Formula; Symmetry; Method; Result
Co2 Rb2 Rh1 S4; Fmmm; r²SCAN shifted to the HSE06 gap; "zero-frequency electronic refractive index 2.70; ion-clamped dielectric constant 7.28; refractive index at 589 nm 2.45; birefringence Δn at long wavelengths 0.633; Δn(589 nm) 1.070; direct absorption edge (α = 1 μm⁻¹) 1.63 eV"
double perovskite Sr2InOsO6; -; r²SCAN shifted to the HSE06 gap; "zero-frequency electronic refractive index 2.15; ion-clamped dielectric constant 4.62; refractive index at 589 nm 2.25; birefringence Δn at long wavelengths 0.024; Δn(589 nm) 0.048; direct absorption edge (α = 1 μm⁻¹) 2.79 eV"
Br6 In1 Rb1 V1; P-31c; r²SCAN+U+rVV10 shifted to the HSE06 gap; "zero-frequency electronic refractive index 1.84; ion-clamped dielectric constant 3.38; refractive index at 589 nm 1.91; birefringence Δn at long wavelengths 0.060; Δn(589 nm) 0.103; direct absorption edge (α = 1 μm⁻¹) 2.81 eV"
Hf2N2Te; Immm; r²SCAN shifted to the HSE06 gap; "zero-frequency electronic refractive index 2.86; ion-clamped dielectric constant 8.16; refractive index at 589 nm 3.12; birefringence Δn at long wavelengths 0.561; Δn(589 nm) 0.830; direct absorption edge (α = 1 μm⁻¹) 2.39 eV"
Li1 Mn4 O8; P212121; r²SCAN+U shifted to the HSE06 gap; "zero-frequency electronic refractive index 2.33; ion-clamped dielectric constant 5.41; refractive index at 589 nm 2.47; birefringence Δn at long wavelengths 0.090; Δn(589 nm) 0.098; direct absorption edge (α = 1 μm⁻¹) 2.64 eV"
CaCrSiO5; C2/c; r²SCAN+U shifted to the HSE06 gap; "zero-frequency electronic refractive index 2.95; ion-clamped dielectric constant 8.73; birefringence Δn at long wavelengths 2.429; Δn(589 nm) 10.349; direct absorption edge (α = 1 μm⁻¹) 1.99 eV; calculated offset of the absorption onset above the band gap 0.44 eV"
As2 Cs1 Cu2 Rb3; Pm; r²SCAN+rVV10 shifted to the HSE06 gap; "zero-frequency electronic refractive index 2.48; ion-clamped dielectric constant 6.14; refractive index at 589 nm 2.94; birefringence Δn at long wavelengths 0.301; Δn(589 nm) 0.672; direct absorption edge (α = 1 μm⁻¹) 1.96 eV"
Nd2MoO6; I41/acd; r²SCAN shifted to the HSE06 gap; "zero-frequency electronic refractive index 2.10; ion-clamped dielectric constant 4.41; refractive index at 589 nm 2.16; birefringence Δn at long wavelengths 0.065; Δn(589 nm) 0.075; νd 27"
C30H22; P-1; r²SCAN+rVV10 shifted to the HSE06 gap; "zero-frequency electronic refractive index 1.84; ion-clamped dielectric constant 3.38; refractive index at 589 nm 1.91; birefringence Δn at long wavelengths 0.297; Δn(589 nm) 0.347; νd 16"
O7 Ra1 Si2 Zn2; Cmcm; r²SCAN shifted to the HSE06 gap; "zero-frequency electronic refractive index 1.67; ion-clamped dielectric constant 2.80; refractive index at 589 nm 1.69; birefringence Δn at long wavelengths 0.032; Δn(589 nm) 0.034; νd 60"
As2 K1 Na1 Pb2; P3m1; r²SCAN shifted to the HSE06 gap with spin–orbit coupling; "zero-frequency electronic refractive index 3.59; ion-clamped dielectric constant 12.9; refractive index at 589 nm 3.96; birefringence Δn at long wavelengths 0.527; Δn(589 nm) 1.222; direct absorption edge (α = 1 μm⁻¹) 0.45 eV"
H8 K6 Mg1; Fm-3m; r²SCAN shifted to the HSE06 gap; "zero-frequency electronic refractive index 1.59; ion-clamped dielectric constant 2.52; refractive index at 589 nm 1.63; νd 17; direct absorption edge (α = 1 μm⁻¹) 3.79 eV; calculated offset of the absorption onset above the band gap 0.44 eV"
I3 Mn3 O9 Sb5; P-1; r²SCAN+U+rVV10 shifted to the HSE06 gap; "zero-frequency electronic refractive index 2.22; ion-clamped dielectric constant 4.91; refractive index at 589 nm 2.33; birefringence Δn at long wavelengths 0.202; Δn(589 nm) 0.270; νd 14"
Ba1 Cu2 F8; C2; r²SCAN shifted to the HSE06 gap; "zero-frequency electronic refractive index 1.65; ion-clamped dielectric constant 2.74; refractive index at 589 nm 1.71; birefringence Δn at long wavelengths 0.172; Δn(589 nm) 0.235; νd 13"
C7H7ClCuNO; P21/c; r²SCAN+rVV10 shifted to the HSE06 gap; "zero-frequency electronic refractive index 1.81; ion-clamped dielectric constant 3.27; refractive index at 589 nm 1.88; birefringence Δn at long wavelengths 0.248; Δn(589 nm) 0.288; direct absorption edge (α = 1 μm⁻¹) 2.59 eV"
Al3 S5 Tl1; C2/m; r²SCAN shifted to the HSE06 gap; "zero-frequency electronic refractive index 2.55; ion-clamped dielectric constant 6.49; refractive index at 589 nm 2.69; birefringence Δn at long wavelengths 0.030; Δn(589 nm) 0.047; νd 14"
Mn3Al4Cr2O12; C2/m; r²SCAN+U shifted to the HSE06 gap; "zero-frequency electronic refractive index 1.89; ion-clamped dielectric constant 3.57; refractive index at 589 nm 1.92; birefringence Δn at long wavelengths 0.044; Δn(589 nm) 0.048; νd 38"
cesium hexafluorophosphate; R-3; r²SCAN shifted to the HSE06 gap; "zero-frequency electronic refractive index 1.40; ion-clamped dielectric constant 1.96; refractive index at 589 nm 1.40; birefringence Δn at long wavelengths 0.005; Δn(589 nm) 0.005; νd 120"
Cl5 Cs3 I2 Pb2; I4/mmm; r²SCAN shifted to the HSE06 gap with spin–orbit coupling; "zero-frequency electronic refractive index 1.98; ion-clamped dielectric constant 3.94; refractive index at 589 nm 2.15; birefringence Δn at long wavelengths 0.099; Δn(589 nm) 0.148; direct absorption edge (α = 1 μm⁻¹) 1.97 eV"
Cs1 F5 Na1 Nb1 O1; Pbcn; r²SCAN shifted to the HSE06 gap; "zero-frequency electronic refractive index 1.55; ion-clamped dielectric constant 2.40; refractive index at 589 nm 1.56; birefringence Δn at long wavelengths 0.091; Δn(589 nm) 0.098; νd 55"
Co2 F3 O1; Cmcm; r²SCAN+U shifted to the HSE06 gap; "zero-frequency electronic refractive index 1.96; ion-clamped dielectric constant 3.86; refractive index at 589 nm 2.18; birefringence Δn at long wavelengths 0.702; Δn(589 nm) 1.093; direct absorption edge (α = 1 μm⁻¹) 2.57 eV"
CoTcO5; C2/c; r²SCAN+U shifted to the HSE06 gap; "zero-frequency electronic refractive index 2.26; ion-clamped dielectric constant 5.12; refractive index at 589 nm 2.47; birefringence Δn at long wavelengths 0.465; Δn(589 nm) 0.680; direct absorption edge (α = 1 μm⁻¹) 2.62 eV"
Al1 Cl6 Mn1; C2; r²SCAN+U+rVV10 shifted to the HSE06 gap; "zero-frequency electronic refractive index 2.01; ion-clamped dielectric constant 4.05; refractive index at 589 nm 2.14; birefringence Δn at long wavelengths 0.229; Δn(589 nm) 0.392; direct absorption edge (α = 1 μm⁻¹) 1.56 eV"
Ag1 Cs2 I6 Pu1; C2/m; r²SCAN+rVV10 shifted to the HSE06 gap; "zero-frequency electronic refractive index 1.95; ion-clamped dielectric constant 3.80; refractive index at 589 nm 2.01; birefringence Δn at long wavelengths 0.005; Δn(589 nm) 0.008; direct absorption edge (α = 1 μm⁻¹) 2.83 eV"